First-principles data

- monoclinic ordered SnSe0.5S0.5 (P21/m): rev-vdW-DF2 magnetic moment per atom 0.00 Bohr magnetons per atom